DFT results

r²SCAN gives orthorhombic PuAsOSe2 in Pccm, #49 a mean atoms-in-molecules (AIM) basin volume for Pu of 18.4 Å3, a mean atoms-in-molecules (AIM) basin volume for As of 20.5 Å3, a mean atoms-in-molecules (AIM) basin volume for O of 11.4 Å3 and a mean atoms-in-molecules (AIM) basin volume for Se of 28.2 Å3. r²SCAN predicts that tetragonal SnNbHf in I4mm, #107 has a L* of 77, a colour parameter a* of 2, a color parameter b* of 0.00 and a chroma (C*_ab) of 2. r²SCAN gives BaEuAg2Te2F2 in P4mm a magnetization M of 0.88 μB/atom. r²SCAN predicts that tetragonal Ag2Pd5Ti in I4/mmm, #139 has a spectral width of the hyperbolic regime of 0.00 eV and an average imaginary part of the interband relative permittivity (800–2500 nm) of 49. r²SCAN+rVV10 predicts that the (110) surface of Al2TeS2 in I41md (ending in S over Al) has an onset of empty surface states below the bulk CB edge of 0.37 eV and an isotropic surface stress f (tensile positive) of -0.3 N/m. r²SCAN+rVV10 with HSE06 band edges predicts that Br at the S position in orthorhombic Ge2S3 in Pnma, #62 (Wyckoff 4c, x = 0.18, y = 0.25, z = -0.0, in the chemical potential limit that most favors the defect) (remark: further charges may be stable) has a defect formation energy E^f for a mid-gap Fermi level of 0.41 eV. r²SCAN+rVV10 shifted to the HSE06 gap gives monoclinic RhSbS4 in C2/m, #12 a computed absorption edge offset above E_g of 0.34 eV, a direct-transition absorption onset at α = 10 × 10⁴ cm⁻¹ of 2.18 eV, an α at 589 nm (direct transitions only) of 5.4 per μm and an ideal solar cell efficiency η (thickness L = 0.5 μm, direct absorption) of 17.8 %. r²SCAN+rVV10 gives monoclinic Mn2Rb3S4 in C2/c, #15 an ω_p of 1.01 eV, a Fermi-surface rms average of v_F of 1.66 ×10⁵ m/s, a ρ_0 × λ of 99.9 ×10⁻¹⁶ Ω m², an ω_p,min of 0.36 eV, a largest principal value of ω_p of 1.67 eV and a best-axis ρλ of 44.1 ×10⁻¹⁶ Ω m². r²SCAN gives trigonal V10Ge6N in P-31m, #162 a cell volume per atom of 13.3 Å³ per atom. r²SCAN gives monoclinic Au3Ra4 in C2/m, #12 a T_vis of a 10 nm film of 50 %, a spectral width of the hyperbolic regime of 0.00 eV and an average imaginary part of the interband relative permittivity (800–2500 nm) of 24. r²SCAN+rVV10 predicts that Co2AlSi2(11-20) on a Pt6Si5(001) substrate has an ideal work of separation of 3.25 J/m^2, a minimum interfacial distance of 2.32 angstrom and a contact potential V_c of -0.22 eV. r²SCAN+rVV10 with HSE06 band edges gives AlP(110) grown on Ba2ZnN2(001) an E_v(AlP) - E_v(Ba2ZnN2) of -1.46 eV and an E_c(AlP) - E_c(Ba2ZnN2) of -0.383 eV. r²SCAN+rVV10 predicts that Y-terminated aluminium diboride-type YB2(11−21) with an Y(0001) overlayer has an ideal work of separation of 1.96 J/m^2, a W_adh (upper limit 2 × metal surface energy) of 1.96 J/m^2, an equilibrium wetting angle θ_eq of 51 degrees and an interfacial distance of 1.93 angstrom. HSE06 predicts that orthorhombic SnAg2CaS4 in I222, #23 has a computed band gap of 1.26 eV. HSE06 gives rhombohedral Ni3Ta(0001) in R-3m, #166 (19.2 Å thick film) (remark: doubtful: it includes the strain energy of another functional's geometry) a surface energy per unit area of 2.35 J/m^2. r²SCAN+rVV10 gives amorphous TiO2–La2O3–Bi2O3 (57.1 mol% TiO2, 26.4 mol% La2O3, 16.4 mol% Bi2O3) (remark: a learned potential made the glass) a mass density of 6.117 g/cm^3, an E of 75.129 GPa, an average cation coordination number of 6.041, an average nearest-neighbor bond length of 2.263 angstrom and an energy of formation of -3.089 eV/atom. r²SCAN gives tetragonal SnPt4Sr2As3 in P-4m2, #115 a R at λ = 450 nm of 36 %, a R at λ = 550 nm of 46 %, a R at λ = 633 nm of 51 % and a R at λ = 650 nm of 53 %. r²SCAN predicts that MgSb2O6 in P42/mnm (at 300 K) has a heat-carrier mean free path (median) of 110 nm, a median phonon group velocity (heat-carrying modes) of 4.0 km/s and a τ_median of heat-conducting phonons of 25 ps. r²SCAN gives rhombohedral AlB3As4(11-20) in R3m, #160 (8.7 Å thick film) a surface energy per unit area of 0.89 J/m^2. r²SCAN+U predicts that monoclinic Mo2Dy5O12 in C2, #5 has a spacing between the uppermost valence band and the next one of like spin of 0.79 eV. HSE06 predicts that cubic RuYNaH6 in F-43m, #216 has a bulk modulus of 72 GPa. r²SCAN gives tetragonal Au4PtPd3 in I4/mmm, #139 a real dielectric function ε_1(633 nm) of -8.5 and an ε_2 at 633 nm of 16. r²SCAN gives CaPdPtIn5 in Imm2 an ε_2^inter(0.5 eV) of 41, an ε_2^inter(0.75 eV) of 40, an ε_2^inter(1 eV) of 51, an ε_2^inter(1.25 eV) of 38, an ε_2^inter(1.5 eV) of 35 and an ε_2^inter(2 eV) of 21. r²SCAN+U shifted to the HSE06 gap predicts that trigonal AmFe2Ra3O9 in P-3m1, #164 has a RI (long-wavelength limit) of 2.41, an electronic contribution to the dielectric constant of 5.79, a refractive index at 589 nm of 2.42, a Δn (long-wavelength limit) of 0.001, a refractive-index anisotropy at 589 nm of 0.511 and a direct-transition absorption onset at α = 1 × 10⁴ cm⁻¹ of 1.89 eV.